Simulation summary

Compound; Space group; Theory; Remark; Result
rhombohedral Eu2AsI; R-3m, #166; DFT-r2SCAN; -; "largest local moment 6.85 Bohr magnetons; magnetic polarization J 1.22 T; magnetic energy difference ΔE = E_other − EFM (lowest-energy other order) 5 meV per magnetic atom"
rhombohedral Ni3PdSb3; R-3m, #166; r2SCAN+rVV10; the magnetic order is undecided; "largest local moment 0.40 Bohr magnetons; magnetic polarization J 0.03 T; modulus of the electron spin polarization P(EF) 20 %; magnetic energy difference ΔE = E_other − EFM (lowest-energy other order) 2 meV per magnetic atom"